perovskite barium zirconium sulfide, sodium interstitial defect
functional: a hydrogen-like model (on r²SCAN's band mass)
remark: a hydrogen-like estimate
donor ionization energy ΔE_D from the conduction band edge: 0.00 eV
energy separation between the deepest defect level and the nearest band edge: 0.00 eV

C-type scandium(III) oxide, fluorine interstitial defect
functional: r²SCAN, against HSE06's band edges
donor ionization energy ΔE_D from the conduction band edge: 4.41 eV
energy of the defect's acceptor level (E_VBM = 0): 1.29 eV

KNaTe (Pnma), substitutional antimony on the tellurium site
functional: r²SCAN+rVV10, against HSE06's band edges
donor ionization energy ΔE_D from the conduction band edge: 2.49 eV
dopant acceptor ionisation energy from the valence-band edge: 1.46 eV
energy separation between the deepest defect level and the nearest band edge: 1.43 eV

Ba3Sn2P4 (P21/c), interstitial H
functional: r²SCAN, against HSE06's band edges
donor ionization energy ΔE_D from the conduction band edge: 0.24 eV
energy separation between the deepest defect level and the nearest band edge: 0.24 eV
energy of the defect's acceptor level (E_VBM = 0): 1.13 eV
E_f(H_i⁺, E_F = E_VBM): 0.02 eV